Simulation summary

- Fr2VSe2S (C2/m): r2SCAN+rVV10 unsigned quadrupole coupling constant (QCC) of S 3.04 MHz, highest NQR transition frequency for S 1.53 MHz
- AgCu2TiS4 (I-42m): DFT-r2SCAN unsigned quadrupole coupling constant (QCC) of S 6.31 MHz, highest NQR transition frequency for S 3.16 MHz
- La2O12Ra4RuSb (R-3m): DFT-r2SCAN unsigned quadrupole coupling constant (QCC) of Ru 1.77 MHz, highest NQR transition frequency for Ru 0.517 MHz, principal EFG component Vzz at the Sb site -0.161 ×10²¹ V/m², asymmetry parameter of the electric field gradient at Sb 0.19, unsigned quadrupole coupling constant (QCC) of Sb 2.12 MHz, highest NQR transition frequency for Sb 0.631 MHz
- LaAg3(CN)6·3H2O (P63/mcm): r2SCAN+rVV10 unsigned quadrupole coupling constant (QCC) of H 0.264 MHz, highest NQR transition frequency for H 0.207 MHz
- ZrNi2Pt (Cmcm): DFT-r2SCAN unsigned quadrupole coupling constant (QCC) of Ni 11.5 MHz, highest NQR transition frequency for Ni 6.21 MHz
- BaCa2Zn (Immm): DFT-r2SCAN unsigned quadrupole coupling constant (QCC) of Ca 1.56 MHz, highest NQR transition frequency for Ca 0.335 MHz, principal EFG component Vzz at the Zn site 1.28 ×10²¹ V/m², asymmetry parameter of the electric field gradient at Zn 0.36, unsigned quadrupole coupling constant (QCC) of Zn 3.78 MHz, highest NQR transition frequency for Zn 1.11 MHz
- Sc2O3 (R-3c): DFT-r2SCAN unsigned quadrupole coupling constant (QCC) of O 0.874 MHz, highest NQR transition frequency for O 0.261 MHz
- AlLa2Zn (P4/mmm): DFT-r2SCAN unsigned quadrupole coupling constant (QCC) of Zn 1.89 MHz, highest NQR transition frequency for Zn 0.568 MHz, principal EFG component Vzz at the Al site -1.21 ×10²¹ V/m², asymmetry parameter of the electric field gradient at Al 0.00, unsigned quadrupole coupling constant (QCC) of Al 4.30 MHz, highest NQR transition frequency for Al 1.29 MHz
- KO3PbRb (C2/c): DFT-r2SCAN unsigned quadrupole coupling constant (QCC) of K 3.69 MHz, highest NQR transition frequency for K 1.87 MHz, principal EFG component Vzz at the Pb site -27.8 ×10²¹ V/m², asymmetry parameter of the electric field gradient at Pb 0.64
- Al2Au5Sr (Immm): DFT-r2SCAN unsigned quadrupole coupling constant (QCC) of Al 9.72 MHz, highest NQR transition frequency for Al 2.74 MHz
- Ge2Li4N6Sr3 (C2/m): DFT-r2SCAN unsigned quadrupole coupling constant (QCC) of Ge 48.2 MHz, highest NQR transition frequency for Ge 7.43 MHz
- Ca2P3Pt7Ti (I-4m2): DFT-r2SCAN unsigned quadrupole coupling constant (QCC) of Ti 2.24 MHz, highest NQR transition frequency for Ti 0.479 MHz
- HfInTi4 (Cmmm): DFT-r2SCAN unsigned quadrupole coupling constant (QCC) of In 127 MHz, highest NQR transition frequency for In 21.2 MHz
- β-H2NiO2: r2SCAN+U+rVV10 unsigned quadrupole coupling constant (QCC) of O 7.12 MHz, highest NQR transition frequency for O 2.14 MHz, principal EFG component Vzz at the H site 4.26 ×10²¹ V/m², asymmetry parameter of the electric field gradient at H 0.00, unsigned quadrupole coupling constant (QCC) of H 0.294 MHz, highest NQR transition frequency for H 0.221 MHz
- Cs5LiSb2 (P6_3/mmc): r2SCAN+rVV10 unsigned quadrupole coupling constant (QCC) of Sb 4.09 MHz, highest NQR transition frequency for Sb 1.23 MHz
- AlC2Mn2Ti (P6_3/mmc): DFT-r2SCAN unsigned quadrupole coupling constant (QCC) of Mn 13.5 MHz, highest NQR transition frequency for Mn 4.06 MHz, principal EFG component Vzz at the Al site -2.94 ×10²¹ V/m², asymmetry parameter of the electric field gradient at Al 0.00, unsigned quadrupole coupling constant (QCC) of Al 10.4 MHz, highest NQR transition frequency for Al 3.12 MHz
- CsF6HHg (Cm): DFT-r2SCAN unsigned quadrupole coupling constant (QCC) of H 0.125 MHz, highest NQR transition frequency for H 0.095 MHz
- Li2CrHfS4 (P2/m): DFT-r2SCAN unsigned quadrupole coupling constant (QCC) of Hf 260 MHz, highest NQR transition frequency for Hf 54.5 MHz
- AgAlY (C2/m): DFT-r2SCAN unsigned quadrupole coupling constant (QCC) of Al 6.61 MHz, highest NQR transition frequency for Al 1.98 MHz
- Ga3Ge2La3Rh (P-62m): DFT-r2SCAN unsigned quadrupole coupling constant (QCC) of Ge 69.3 MHz, highest NQR transition frequency for Ge 11.6 MHz
- F6HgNa2Ni (P2_1/c): r2SCAN+U unsigned quadrupole coupling constant (QCC) of Ni 2.30 MHz, highest NQR transition frequency for Ni 1.18 MHz
- Ba2KO5U (Immm): r2SCAN+U unsigned quadrupole coupling constant (QCC) of Ba 60.4 MHz, highest NQR transition frequency for Ba 33.6 MHz
- BaSrCuTe3 (Cmcm): r2SCAN+rVV10 unsigned quadrupole coupling constant (QCC) of Sr 13.5 MHz, highest NQR transition frequency for Sr 2.12 MHz, principal EFG component Vzz at the Cu site 0.79 ×10²¹ V/m², asymmetry parameter of the electric field gradient at Cu 0.02, unsigned quadrupole coupling constant (QCC) of Cu 4.18 MHz, highest NQR transition frequency for Cu 2.09 MHz
- Y5Al2Bi (I4/mcm): DFT-r2SCAN unsigned quadrupole coupling constant (QCC) of Bi 191 MHz, highest NQR transition frequency for Bi 31.8 MHz